DFT results

Q: What does HSE06 + SOC give for mobile holes (h⁺) in rhombohedral Bi3AsTe6 in R3m?
A: The Seebeck coefficient (1e+20 cm⁻³ doping, 900 K) is 134 uV/K.

Q: What does HSE06 + SOC give for holes in Ba3SrGe2 in Ibam?
A: The Seebeck coefficient (1e+18 cm⁻³ doping, 900 K) is -31 uV/K, the Seebeck coefficient (1e+19 cm⁻³ doping, 900 K) is 112 uV/K, the Seebeck coefficient (1e+20 cm⁻³ doping, 900 K) is 216 uV/K and the Seebeck coefficient (1e+21 cm⁻³ doping, 900 K) is 67 uV/K.

Q: What does HSE06 + SOC give for holes in SnSe2 in R-3m?
A: The Seebeck coefficient (1e+18 cm⁻³ doping, 900 K) is 82 uV/K, the Seebeck coefficient (1e+19 cm⁻³ doping, 900 K) is 597 uV/K, the Seebeck coefficient (1e+20 cm⁻³ doping, 900 K) is 428 uV/K and the Seebeck coefficient (1e+21 cm⁻³ doping, 900 K) is 231 uV/K.

Q: What does r²SCAN + SOC give for n-type carriers in hexagonal LiBeSb in P6_3mc (remark: The undoped crystal's own electrons and holes change the coefficient by 10 μV/K or more up to 10¹⁸ per cm³ at 900 K, and the second set's often at heavier doping and lower temperature too. Those values hang on the gap, and on giving electrons and holes the same relaxation time. r2SCAN usually makes a gap too narrow. HSE06 gives these bands a gap of 1.12 eV)?
A: The Seebeck coefficient (1e+18 cm⁻³ doping, 900 K) is -633 uV/K, the Seebeck coefficient (1e+19 cm⁻³ doping, 900 K) is -514 uV/K, the Seebeck coefficient (1e+20 cm⁻³ doping, 900 K) is -321 uV/K and the Seebeck coefficient (1e+21 cm⁻³ doping, 900 K) is -159 uV/K.

Q: What does HSE06 + SOC give for electrons in Ba4Zr3O10 in I4/mmm?
A: The Seebeck coefficient (1e+18 cm⁻³ doping, 900 K) is -610 uV/K, the Seebeck coefficient (1e+19 cm⁻³ doping, 900 K) is -413 uV/K, the Seebeck coefficient (1e+20 cm⁻³ doping, 900 K) is -223 uV/K and the Seebeck coefficient (1e+21 cm⁻³ doping, 900 K) is -106 uV/K.

Task: estimate the HSE06 + SOC result for electrons in PbSe2 in Pa-3.
Answer: Seebeck coefficient (1e+18 cm⁻³ doping, 900 K) 78 uV/K, Seebeck coefficient (1e+19 cm⁻³ doping, 900 K) -235 uV/K, Seebeck coefficient (1e+20 cm⁻³ doping, 900 K) -246 uV/K and Seebeck coefficient (1e+21 cm⁻³ doping, 900 K) -143 uV/K

Q: What does hybrid DFT (HSE06) give for mobile holes (h⁺) in monoclinic Ca3Ge2As4 in P2_1/c?
A: The Seebeck coefficient (1e+18 cm⁻³ doping, 900 K) is 576 uV/K, the Seebeck coefficient (1e+19 cm⁻³ doping, 900 K) is 385 uV/K, the Seebeck coefficient (1e+20 cm⁻³ doping, 900 K) is 204 uV/K and the Seebeck coefficient (1e+21 cm⁻³ doping, 900 K) is 93 uV/K.

Task: estimate the HSE06 + SOC result for mobile holes (h⁺) in tetragonal Sr3O(CO4) in I4/mcm.
Answer: Seebeck coefficient (1e+18 cm⁻³ doping, 900 K) 798 uV/K, Seebeck coefficient (1e+19 cm⁻³ doping, 900 K) 600 uV/K, Seebeck coefficient (1e+20 cm⁻³ doping, 900 K) 404 uV/K and Seebeck coefficient (1e+21 cm⁻³ doping, 900 K) 223 uV/K

Q: What does r²SCAN + SOC give for n-type carriers in rhombohedral CuSbS3 in R-3 (remark: The undoped crystal's own electrons and holes change the coefficient by 10 μV/K or more up to 10¹⁹ per cm³ at 600 K and up to 10²⁰ at 900 K, and the second set's often at heavier doping and lower temperature too. Those values hang on the gap, and on giving electrons and holes the same relaxation time. r2SCAN usually makes a gap too narrow. HSE06 gives these bands a gap of 0.86 eV)?
A: The Seebeck coefficient (1e+18 cm⁻³ doping, 900 K) is -63 uV/K, the Seebeck coefficient (1e+19 cm⁻³ doping, 900 K) is -110 uV/K, the Seebeck coefficient (1e+20 cm⁻³ doping, 900 K) is -174 uV/K and the Seebeck coefficient (1e+21 cm⁻³ doping, 900 K) is -67 uV/K.

Q: What does r²SCAN + SOC give for holes in AgMg2InTe4 in I-42m?
A: The Seebeck coefficient (1e+18 cm⁻³ doping, 900 K) is 670 uV/K, the Seebeck coefficient (1e+19 cm⁻³ doping, 900 K) is 472 uV/K, the Seebeck coefficient (1e+20 cm⁻³ doping, 900 K) is 279 uV/K and the Seebeck coefficient (1e+21 cm⁻³ doping, 900 K) is 115 uV/K.

Q: What does r²SCAN + SOC give for holes in Rb3PdF5 in P4/mbm (remark: The holes are so heavy that they may hop rather than move in bands, which the calculation assumes)?
A: The Seebeck coefficient (1e+18 cm⁻³ doping, 900 K) is 866 uV/K, the Seebeck coefficient (1e+19 cm⁻³ doping, 900 K) is 671 uV/K, the Seebeck coefficient (1e+20 cm⁻³ doping, 900 K) is 473 uV/K and the Seebeck coefficient (1e+21 cm⁻³ doping, 900 K) is 274 uV/K.

Task: estimate the HSE06 + SOC result for mobile holes (h⁺) in monoclinic Sr2CdWO6 in P2_1/c.
Answer: Seebeck coefficient (1e+18 cm⁻³ doping, 900 K) 842 uV/K, Seebeck coefficient (1e+19 cm⁻³ doping, 900 K) 643 uV/K, Seebeck coefficient (1e+20 cm⁻³ doping, 900 K) 445 uV/K and Seebeck coefficient (1e+21 cm⁻³ doping, 900 K) 249 uV/K